[r2SCAN] monoclinic Y4Ni3Pd [Pm, monoclinic]: mean Y Bader volume = 16.8 Å³, mean Ni Bader volume = 23.5 Å³, mean Pd Bader volume = 27.5 Å³
[r2SCAN] orthorhombic Mg3Cu4Ge4 [Immm, orthorhombic]: mean Mg Bader volume = 6.3 Å³, mean Cu Bader volume = 15.2 Å³, mean Ge Bader volume = 24.0 Å³